Boltzmann equation in the hybrid HSE06, with Ni's mass set to 195 run on tetragonal GaInNi2Ta2 (P-4m2), temperature: 300, mass of: Ni, mass: 195.0 finished: average lattice thermal conductivity at room temperature from the Boltzmann transport equation (HSE06, mass of one element changed) = 12.95 W/m·K, lattice thermal conductivity along the most conductive direction at room temperature from the Boltzmann transport equation (HSE06, atomic mass of one element changed) = 13.72 W/m·K, smallest eigenvalue of κ_lat (HSE06, phonon BTE, T = 300 K, one element's mass altered) = 11.39 W/m·K, lattice thermal conductivity anisotropy ratio κ_max/κ_min at room temperature (BTE, HSE06, one element's mass changed) = 1.20, directionally averaged lattice thermal conductivity of the isotopically pure crystal at room temperature from the Boltzmann transport equation using HSE06, with an altered atomic mass for one element = 13.56 W/m·K, average phonon linewidth-to-frequency ratio at room temperature from the HSE06 Boltzmann transport equation with the mass of one element altered = 0.50 %